First-principles data

compound & space group & functional & remark & E$_{mix}$ (ref. InAsS$_{3}$Se and InSbS$_{3}$Se, both P1) [meV/atom] \\
\hline
triclinic In$_{2}$SbAsS$_{6}$Se$_{2}$ & P1, No. 1 & PBEsol+D3(BJ) & doubtful: it includes the strain energy of another functional's geometry & 1.943 \\